DFT results

* Np3O8 (trineptunium octoxide) [Pm, monoclinic], gap: own, wavelength: 365, period: 100, width: 30, height: 150: r2SCAN, with independent particles index of refraction of the film at 365 nm 2.73, thin-film extinction coefficient (k) at λ = 365 nm 1.14